C<sub>11</sub>H<sub>15</sub>NO<sub>3</sub> (space group P-1, triclinic); HSE06; computed bandgap energy 4.29 eV